Calculated properties

| Formula | Symmetry | Method | G0W0 band narrowing at the Fermi level (r2SCAN starting point) [%] | r2SCAN+G0W0 occupied QP bandwidth [eV] | Fermi-level renormalisation factor Z from single-shot GW on r²SCAN |
|---|---|---|---|---|---|
| ZrS | P4/nmm | G₀W₀@r2SCAN | 2 | 7.96 | 0.702 |